Simulation summary

Within r²SCAN+rVV10, orthorhombic Sr(ClO2)2 (#68) (remark: without LO-TO splitting) is found to have a maximum zone-center phonon frequency (no LO-TO splitting) of 851 cm-1. epsilon-HfH2 (#139) was studied in r²SCAN, where its product of resistivity and electron mean free path in the ab plane equals 19.15 10⁻¹⁶ Ω m² and its ρλ along the c-axis equals 18.55 10⁻¹⁶ Ω m². Within r²SCAN, orthorhombic La3Pd2Sn3 intermetallic (#63) is found to have a net magnetization of 0.00 μ_B/atom. Within r²SCAN+U, Pb2Mn3O8 (C2/m) is found to have a calculated density of 6.77 g/cm^3 and a ΔE vs. competing phases of 0 meV atom⁻¹. tetragonal SrZn(CN2)2 (#122) was studied in G0W0 from r²SCAN, where its computed difference between the direct and fundamental G0W0 band gaps without excitonic effects equals 0.34 eV. K2CuSbCl6 (Fm-3m) was studied in HSE06, where its computed direct band gap equals 2.85 eV. hexagonal sodium tin arsenide (NaSnAs) (#186) was studied in PBEsol, quasi-harmonic to first order, where its average linear thermal expansion coefficient at 300 K (PBEsol) equals 18.9 ppm/°C and its average Grüneisen parameter at 300 K (PBEsol) equals 1.06. Within PET-MAD-S 1.6 (machine-learned potential), cubic TaNb2 intermetallic (#227) is found to have a softest optical mode frequency at q = 0 (negative if unstable) of 100.6 cm-1. Within PBE0, cubic Na(ClO4)He4 (#216) is found to have a computed direct band gap of 9.29 eV, a calculated density of 1.45 g/cm^3 and a ΔE vs. competing phases of 81 meV atom⁻¹. Cd2UO5 (C2/c) was studied in r²SCAN, where its calculated density equals 7.70 g/cm^3, its ΔE vs. competing phases equals 22 meV atom⁻¹ and its cohesive energy (E_coh) equals 5.01 eV per atom. tetragonal strontium calcium copper oxide (SrCaCu4O4) (#119) was studied in r²SCAN, where its formation energy equals -1.52 eV per atom. Within r²SCAN+U, monoclinic LiMnO2 (#12) is found to have a net magnetization of 0.00 μ_B/atom.